When beta-Lu₂Si₂O₇ is calculated with r2SCAN meta-GGA, the unit-cell volume is 277.6 Å³, the number of formula units Z is 2 and the volume per atom is 12.62 Å³.
We ran DFT (PBE) on Tb2PtNi6Sn4 in R-3m and found that its unit-cell volume (hexagonal axes, 39 atoms) is 698.9 Å³.
When Ti₃Cr₂Mn₃C₃ in P4/mmm is calculated with DFT (PBEsol), the unit-cell volume is 116.3 Å³, the number of formula units Z is 1 and the volume per atom is 10.57 Å³.
We ran CHGNet 0.3.0 (machine-learned potential) on KBiSn2O6 in P4/mmm and found that its unit-cell volume is 138.3 Å³ and its number of formula units Z is 1.